crystal  space group  method  result
CoAsS  P2_13, cubic  r²SCAN  powder d_eff 9.26 pm/V; maximum second-order NLO coefficient d for co-polarized fundamental and SH waves 12.6 pm/V; refractive index 4.336; Miller's rule coefficient Δ 0.002 pm/V
CoPtF6 (cobalt platinum fluoride)  R-3, rhombohedral  r2SCAN+U  bulk modulus K 42 GPa